| crystal | space group | system | theory | remark | result |
|---|---|---|---|---|---|
| Ca6Ag2Au | Immm | - | r2SCAN meta-GGA | - | states at the Fermi level 0.81 per eV per atom |
| PuO$_{2}$(O$_{2}$)·4H$_{2}$O | C2/c, monoclinic | - | r2SCAN+rVV10 shifted to the HSE06 gap | - | onset of direct absorption at 1 per μm 2.87 eV; theoretical onset above band gap 0.00 eV; onset of direct absorption at 10 per μm 2.89 eV; direct absorption at 589 nm 0.00 per μm; efficiency of an ideal solar cell 0.5 μm thick by direct absorption 5.7 % |
| CdI2-type MgI2 | P-3m1 | - | r2SCAN + spin-orbit coupling | - | valence spin splitting 0.00 meV; valence spin splitting coefficient α 0.00 eV Å; conduction spin splitting 0.00 meV; conduction spin splitting coefficient α 0.00 eV Å |
| CoFNa$_{2}$Te$_{2}$ | P$\bar{3}$m1, trigonal | - | r2SCAN meta-GGA | - | formation energy -1.21 eV per atom |
| sodium nickel rhodium oxide Na$_{4}$NiRhO$_{6}$ | C2, monoclinic | - | r2SCAN+U | - | electrons per atom (filled shells, Ni 3d) 8.1; band centre from the valence band top (filled shells, Ni 3d) -3.31 eV; electrons per atom (filled shells, Rh 4d) 6.7; band centre from the valence band top (filled shells, Rh 4d) -4.16 eV; electrons per atom (filled shells, O 2p) 5.0; band centre from the valence band top (filled shells, O 2p) -2.70 eV |
| rubidium yttrium silver selenide RbY$_{2}$AgSe$_{4}$ | Cmcm, orthorhombic | - | r2SCAN+rVV10 | - | electron mass (along a) 0.34 m_e; electron mass (along b) 1.3 m_e; electron mass (along c) 6.7 m_e |
| calcium manganese iridium germanide Ca$_{2}$MnIr$_{3}$Ge$_{4}$ | P$\bar{4}$m2, tetragonal | - | r2SCAN meta-GGA | - | log moment slope with log volume 0.74; hydrostatic bulk modulus 122 GPa |
| Co-Ni compound Co$_{2}$Ni$_{3}$ | I4/mmm, tetragonal | - | r2SCAN + spin-orbit coupling | - | orbital moments (spins along c, Co) 0.080 μB; orbital moments (spins along a, Co) 0.067 μB |
| MgNi7P2 | I4/mmm | - | r2SCAN meta-GGA | - | permittivity at 633 nm (ε1) -7.1; permittivity at 633 nm (ε2) 21 |
| ytterbium zinc arsenide YbZn$_{2}$As$_{2}$ | P$\bar{3}$m1, trigonal | - | r2SCAN + spin-orbit coupling | The undoped crystal's own electrons and holes change the coefficient by 10 μV/K or more up to 10²¹ per cm³ at 300 K, up to 10²¹ at 600 K and up to 10²¹ at 900 K, and the second set's often at heavier doping and lower temperature too. Those values, of which some even have their sign reversed, hang on the overlap, and on giving electrons and holes the same relaxation time. r2SCAN can close a real gap. HSE06 gives these bands a gap of 0.55 eV; The holes are so heavy that they may hop rather than move in bands, which the calculation assumes | undoped Seebeck coefficient (300 K) -50 μV/K; undoped Seebeck coefficient (600 K) -73 μV/K; undoped Seebeck coefficient (900 K) -82 μV/K |
| cerium holmium sulfide CeHo$_{3}$S$_{6}$ | P2$_{1}$/m, monoclinic | at T = 600 K | r2SCAN meta-GGA | - | lattice thermal conductivity 1.7 W/(m K); isotopically pure lattice thermal conductivity 1.7 W/(m K); lattice thermal conductivity in 100 nm grains 1.4 W/(m K); lattice thermal diffusivity 1.0 mm²/s; isochoric heat capacity 1.73 MJ/(m³ K); heat capacity weighted anharmonic linewidth percent of frequency 3.9 |
| thallium magnesium chromium fluoride TlMgCrF$_{6}$ | Ima2, orthorhombic | - | HSE06 hybrid DFT | - | sizes of the largest moments within atomic spheres (Cr) 2.41 μB |